Simulation summary

formula & symmetry & functional & result \\
\hline
Gd2MgNi2 & P4/mbm & DFT (r2SCAN) & volume of the conventional unit cell (10 atoms) 204.5 Å³ \\
Mg2ZrCrN4 & P2/m, No. 10 & DFT (PBEsol) & volume of the conventional unit cell 81.46 Å³; number of formula units Z 1 \\
Mg2HfZn6 & P6/mmm, No. 191 & DFT-LDA & volume of the conventional unit cell 140.1 Å³; number of atoms in the cell 9 \\
Co2Ni3Pt5Cu6 & P1, No. 1 & DFT (PBEsol) & volume of the conventional unit cell 197.7 Å³; number of atoms in the cell 16; volume per atom 12.36 Å³ \\
Sc6In2N & Fm-3m, No. 225 & DFT (PBEsol) & volume of the conventional unit cell (36 atoms) 707.1 Å³ \\
Ag2Mn3F12 & P-4m2, No. 115 & DFT (PBE) & volume of the conventional unit cell 248.4 Å³; number of atoms in the cell 17 \\
Gd6FeBi2 & P-62m & DFT (r2SCAN) & volume of the conventional unit cell 261.7 Å³; number of formula units Z 1 \\
Mg3SiGe2N3P3 & P31m, No. 157 & MACE-MPA-0 (machine-learned potential) & volume of the conventional unit cell (Z = 1) 194.9 Å³ \\
HfSn2Se3S3 & R3, No. 146 & r2SCAN+D3(BJ) & volume of the conventional unit cell (hexagonal axes) 666.8 Å³; number of formula units Z 3 \\
KAgC2 & P4/mmm, No. 123 & PET-MAD-S 1.6+D3(BJ) (machine-learned potential) & volume of the conventional unit cell 92.82 Å³; number of formula units Z 1; volume per atom 23.20 Å³ \\
ScGa2 & P6/mmm, No. 191 & TM & volume of the conventional unit cell 51.26 Å³; number of formula units Z 1 \\
Cu3In & Pmmn, No. 59 & hybrid DFT (HSE06) & volume of the conventional unit cell 114.2 Å³; number of formula units Z 2 \\
MgSiN2 & Cm, No. 8 & DFT (PBEsol) & volume of the conventional unit cell (Z = 4) 170.9 Å³ \\
Rb2InAlF6 & Fm-3m & hybrid DFT (HSE06) & volume of the conventional unit cell 708.4 Å³; number of formula units Z 4 \\
Zn4S3Te & I-42m & r2SCAN-L & volume of the conventional unit cell (16 atoms) 346.3 Å³ \\
Ga3B5N5As3 & P3m1, No. 156 & rev-vdW-DF2 & volume of the conventional unit cell 187.5 Å³; number of formula units Z 1 \\
Cs2CdBr & Cmcm, No. 63 & optB88-vdW & volume of the conventional unit cell (Z = 4) 832.4 Å³ \\
K2Cu3O2I & R-3m, No. 166 & DFT (r2SCAN) & volume of the conventional unit cell (hexagonal axes) 595.7 Å³; number of formula units Z 3; volume per atom 24.82 Å³ \\
V5Al2C3 & R-3m, No. 166 & SevenNet-l3i5 (machine-learned potential) & volume of the conventional unit cell (hexagonal axes) 344.8 Å³; number of formula units Z 3; volume per atom 11.49 Å³ \\
La2Ga2Te2SeS & Pm, No. 6 & PET-MAD-S 1.6+D3(BJ) (machine-learned potential) & volume of the conventional unit cell 214.7 Å³; number of formula units Z 1 \\
ThGe & Fm-3m & DFT (r2SCAN) & volume of the conventional unit cell (8 atoms) 226.2 Å³; volume per atom 28.27 Å³ \\
CuAu3 & Pm-3m & DFT-LDA & volume of the conventional unit cell 62.02 Å³; number of formula units Z 1 \\
Ba3InN & P-1, No. 2 & r2SCAN+rVV10 & volume of the conventional unit cell (10 atoms) 378.7 Å³ \\
K2SnI2Br2 & C2/m, No. 12 & r2SCAN+rVV10 & volume of the conventional unit cell 550.8 Å³; number of formula units Z 2 \\